compound  symmetry  functional  result
orthorhombic LaVAs$_3$  Pbcm  r²SCAN  electrons per atom (filled shells, La 5d) 2.1; electrons per atom (filled shells, La 4f) 0.2; band centre from the Fermi level (filled shells, La 4f) -1.92 eV; electrons per atom (filled shells, V 3d) 3.9; band centre from the Fermi level (filled shells, V 3d) -1.97 eV; electrons per atom (filled shells, As 4s) 1.6
monoclinic KBiTiO$_4$  P2$_1$/c  r²SCAN  nearest neighbours (Ti–O) 1.73 Å; nearest neighbours (Bi–O) 2.21 Å; nearest neighbours (K–O) 2.73 Å